| Compound | Symmetry | Theory | Result |
|---|---|---|---|
| Co2AlGe2 | P-3m1 | PBEsol | unit-cell volume (Z = 1) 66.03 Å³ |
| Ga2CuCo | I-4m2 | PET-OMat-S (machine-learned potential) | volume of the conventional unit cell 103.0 Å³; number of atoms in the cell 8; volume per atom 12.88 Å³ |